Simulation summary

## (010)-oriented YPSe₃S surface (P1̄), outermost layer Se, subsurface Se and PSe, from the bulk band edges
HSE06 hybrid DFT results
E_vac − E_CBM: 4.40 eV

## Ti₂ZrS₅Se (Cm), lattice fixed to that of ZrSn₂S₅Se
r2SCAN+rVV10 results
wavenumber of the lowest-lying optical phonon at the Brillouin zone centre (negative if imaginary): -72.76 cm-1

## monoclinic Cu2SiS3 (Cc), +5.4% shear strain between [010] and [100]
MACE-MPA-0 (machine-learned potential) results
E_strain: 5.960 meV per atom
shear stress σs: 1.974 GPa

## TbSO₃F (P2₁/m)
r2SCAN meta-GGA results
density: 4.39 g/cc
formation energy with respect to competing phases: 81 meV per atom

## AlIrY₂ (P2₁/m)
r2SCAN meta-GGA results
compression modulus: 78 GPa

## HgNaPS₄ (I4̄)
r2SCAN+rVV10 results
shortest P–S bond length: 2.05 Å
shortest Hg–S bond length: 2.55 Å
shortest Na–S bond length: 2.70 Å

## SiGeO₄ (I4₁/a)
r2SCAN+D3(BJ) results
remark: without LO-TO splitting
maximum zone-center phonon frequency (no LO-TO splitting): 902 cm-1

## (116)-oriented GaPt₇Ca₂P₃ surface (I4̄m2)
RPBE results
adsorption energy of intact O₂ (RPBE): -1.05 eV

## ZnSiAs₂ (R3m)
HSE06 hybrid DFT results
V/N: 22.0 Å3/atom

## SnMo₃V₄ (P4/mmm)
r2SCAN meta-GGA results
V 3d contribution to N(EF) in states per eV per V atom: 0.67
Mo 4d contribution to N(EF) in states per eV per Mo atom: 0.26
Sn 5s contribution to N(EF) in states per eV per Sn atom: 0.022
Sn 5p contribution to N(EF) in states per eV per Sn atom: 0.17

## Sr₆Sb₂N (P2₁/c)
r2SCAN+rVV10 results
average net Bader charge per Sr atom: 1.22 e
average net Bader charge per Sb atom: -2.25 e
average net Bader charge per N atom: -2.00 e

## CrMo₁₄W (P4/mmm)
r2SCAN meta-GGA results
density of states at the Fermi level with spin-orbit coupling: 0.50 per eV per atom

## t-ZrO₂, interstitial H atom
HSE06 hybrid DFT results
ε(+1/-1) − Ev: 4.07 eV
Ec − ε(+1/-1): 1.64 eV

## In₆PtSi₂O₉ (Fm3̄m)
r2SCAN meta-GGA results
max. phonon frequency: 940 cm-1
highest longitudinal-optic mode frequency at the Brillouin zone centre: 902 cm-1
first moment of the normalized phonon density of states: 338 cm-1
Debye temperature ΘD based on the mean phonon frequency ⟨ω⟩: 649 K
maximum phonon gap: 272 cm-1
E_ZPE: 62.9 meV per atom

## Mn₃Si (Pm3̄n), at 4 GPa
DFT-LDA results
net magnetic moment μ: 0.30 μB/atom

## FeGeOTe (P2₁2₁2₁)
r2SCAN meta-GGA results
calculated lowest direct bandgap: 0.18 eV
calculated SOC-corrected band gap: 0.13 eV

## CdRb₂Ge (Cmcm)
r2SCAN meta-GGA results
net magnetic moment μ: 0.00 μB/atom

## Cu2CoSe3 (Cm)
r2SCAN+rVV10 results
formation enthalpy: -0.13 eV/atom

## C₁₅H₁₀BrFO₂S (P1̄)
r2SCAN+rVV10 results
E above hull: 273 meV per atom
atomization energy per atom: 5.14 eV/atom
density: 1.84 g/cc

## Ag₂PdS₂O₈ (P1̄)
r2SCAN meta-GGA results
E above hull: 0.0 meV per atom
atomization energy per atom: 3.99 eV/atom
density: 4.62 g/cc

## CdTe (P6₄22), Te self-interstitial
r2SCAN+rVV10 with HSE06 band edges results
zero-phonon line for electron capture in charge state +2: 0.64 eV
relaxation energy E_rel (electron capture, initial charge +2): 0.88 eV
mean phonon energy of the q → q − 1 electron-capture transition with q = +2: 13 meV
lower bound to the Huang-Rhys S factor for electron capture at a centre in charge state +2: 66.9
classical barrier for electron capture by multiphonon emission at a center of charge +2: 0.02 eV

## SrO₂H₂ (Pnma)
rVV10 results
formation enthalpy: -1.96 eV/atom
experimental value: formation enthalpy -959 kJ/mol (298 K)

## Rh₂Ni₃Se₈ (C2/m)
r2SCAN meta-GGA results
Ni 3d contribution to N(EF) in states per eV per Ni atom: 0.33
Rh 4d contribution to N(EF) in states per eV per Rh atom: 0.45
Se 4p contribution to N(EF) in states per eV per Se atom: 0.36

## Y₃O₄Br (Cmcm), O vacancy, crystallographic site 4c, frac. coords. [0, 0.57, 0.25]
DD-RSH-CAM results
ε(+2/+1) − Ev: 4.02 eV
Ec − ε(+2/+1): 3.17 eV
ε(+1/0) − Ev: 5.14 eV
Ec − ε(+1/0): 2.05 eV
ε(0/-1) − Ev: 6.84 eV
Ec − ε(0/-1): 0.34 eV

## Mn₂Mg₃O₈ (Cmce), temperature: 600 K
r2SCAN+U results
wavenumber below which vibrational modes carry 50% of the heat current: 84 cm-1
wavenumber below which vibrational modes carry 90% of the heat current: 213 cm-1

## Ti3CSe (Cmcm), (130) surface
r2SCAN meta-GGA results
electron work function: 3.62 eV

## ThAgRbCl₆ (P3̄1c)
r2SCAN+rVV10 results
Bader volume averaged over Rb sites: 28.7 Å³
Bader volume averaged over Ag sites: 19.4 Å³
Bader volume averaged over Th sites: 20.1 Å³
Bader volume averaged over Cl sites: 34.6 Å³

## Si-Na-K-O glass (cation ratio Si:Na:K = 50:35:15)
r2SCAN+rVV10 results
remark: a learned potential made the glass; the cells have voids
constant-volume specific heat (harmonic approximation, 100 K): 0.370 kJ/(kg K)
constant-volume specific heat (harmonic approximation, 150 K): 0.526 kJ/(kg K)
constant-volume specific heat (harmonic approximation, 200 K): 0.642 kJ/(kg K)
constant-volume specific heat (harmonic approximation, 250 K): 0.733 kJ/(kg K)
constant-volume specific heat (harmonic approximation, 300 K): 0.805 kJ/(kg K)
constant-volume specific heat (harmonic approximation, 400 K): 0.911 kJ/(kg K)

## ScBiS₃ (P2₁/m)
HSE06 hybrid DFT results
calculated energy gap: 1.81 eV

## AuCu₆Rh (P4/mmm)
r2SCAN meta-GGA results
interband ε2 at 0.5 eV: 73
interband ε2 at 0.75 eV: 41
interband ε2 at 1 eV: 32
interband ε2 at 1.25 eV: 40
interband ε2 at 1.5 eV: 29
interband ε2 at 2 eV: 19

## In₃AsSe₃ (Cm), As vacancy, under the most favorable growth conditions for the defect
r2SCAN+rVV10 with HSE06 band edges results
remark: further charges may be stable
energy of formation for net charge 0 with the electron chemical potential at the VBM: 1.90 eV
energy of formation for net charge -1 with the electron chemical potential at the VBM: 2.25 eV
energy of formation for net charge -2 with the electron chemical potential at the VBM: 3.88 eV

## LaGeN₂ (C2/c)
r2SCAN meta-GGA results
energy separation between the two highest valence bands: 0.08 eV